First-principles data

r²SCAN+rVV10 predicts that rhombohedral Ga₃IrSe₃ (space group R3m) has a net magnetic moment of 0.00 μB per formula unit.
rev-vdW-DF2 gives orthorhombic BSF (space group Amm2) a net magnetic moment of 0.00 μB per formula unit.
r²SCAN+rVV10 predicts that CaInSn2N2 (space group P-3m1) has a net magnetic moment of 0.00 μB per formula unit.
r2SCAN gives monoclinic Ca₃Y₂Sb₄ (space group Cc) a net magnetic moment of 0.00 μB per formula unit.
r²SCAN+rVV10 gives monoclinic FeTe₄ (space group P2₁/c) a net magnetic moment of 0.00 μB per formula unit.
r2SCAN predicts that cubic Ba₁₂MgAu₆ (space group Im3̄) has a net magnetic moment of 0.79 μB per formula unit.
r²SCAN+U gives rhombohedral SrMn(CO₃)₂ (space group R3̄) a net magnetic moment of 0.00 μB per formula unit.
r2SCAN predicts that tetragonal Co₂NiInC (space group P4/mmm) has a net magnetic moment of 0.00 μB per formula unit.
r2SCAN gives orthorhombic BaLa₃Al₄Ge₂ (space group Amm2) a net magnetic moment of 0.00 μB per formula unit.
r²SCAN+U+rVV10 predicts that orthorhombic CsCo₂Cl₅ (space group Cmmm) has a net magnetic moment of 0.00 μB per formula unit.
r²SCAN+rVV10 gives cubic Cs₂SiBr₆ (space group Fm3̄m) a net magnetic moment of 0.00 μB per formula unit.
r2SCAN gives hexagonal rhenium disilicide (space group P6₂22) a net magnetic moment of 0.00 μB per formula unit.
r2SCAN predicts that cubic ScRh₃ (space group Pm3̄m) has a net magnetic moment of 0.00 μB per formula unit.
r2SCAN gives rhombohedral Ta₃Ga₂C₂ (space group R3̄m) a net magnetic moment of 0.00 μB per formula unit.
PBEsol gives rhombohedral YFO (space group R3̄c) (remark: other calculations of this phase find no net moment) a net magnetic moment of 2.69 μB per formula unit.
PBEsol predicts that tetragonal Fe₄CoPd₂Ni (space group P4mm) (remark: another spin order may be lower) has a net magnetic moment of 13.99 μB per formula unit.
r²SCAN+rVV10 gives orthorhombic ThOI₂ (space group Cmcm) a net magnetic moment of 0.00 μB per formula unit.
r2SCAN predicts that orthorhombic LiCa₂Si₃ (space group Fmmm) has a net magnetic moment of 0.00 μB per formula unit.
r2SCAN predicts that Hf2CoMg (space group F-43m) (remark: another spin order may be lower) has a net magnetic moment of 1.00 μB per formula unit.
r²SCAN+rVV10 predicts that orthorhombic LiNp₂Cl₁₁ (space group Ibam) has a net magnetic moment of 0.00 μB per formula unit.
r²SCAN+rVV10 predicts that trigonal Cd₂TeSe (space group P3m1) has a net magnetic moment of 0.00 μB per formula unit.
HSE06 gives orthorhombic BaSrRu₂O₆ (space group Imm2) (remark: another spin order may be lower) a net magnetic moment of 4.0 μB per formula unit.
r²SCAN+U predicts that triclinic LaMgFe₂O₆ (space group P1) has a net magnetic moment of 4.0 μB per formula unit.
r2SCAN gives trigonal Ta₃Mn₇FeAl (space group P3m1) a net magnetic moment of 0.00 μB per formula unit.
r2SCAN gives K3Bi3Se4S2 (space group P-3m1) a net magnetic moment of 0.00 μB per formula unit.
r2SCAN gives triclinic Sn₃WO₆ (space group P1) a net magnetic moment of 0.00 μB per formula unit.
r2SCAN predicts that rhombohedral Pd₄Al₃Si (space group R3) has a net magnetic moment of 0.00 μB per formula unit.
PBE predicts that orthorhombic calcium tantalum oxynitride (space group Pmc2₁) has a net magnetic moment of 0.00 μB per formula unit.
PBE predicts that orthorhombic ScBeZn (space group Imma) has a net magnetic moment of 0.00 μB per formula unit.
r2SCAN predicts that La6Co3Zn (space group P21/m) has a net magnetic moment of 0.94 μB per formula unit.
r2SCAN predicts that tetragonal CrPd₄Cu₃ (space group P4/mmm) has a net magnetic moment of 0.00 μB per formula unit.
r2SCAN predicts that orthorhombic FeCuPt₃Pd₄ (space group Fmm2) (remark: another spin order may be lower) has a net magnetic moment of 5.26 μB per formula unit.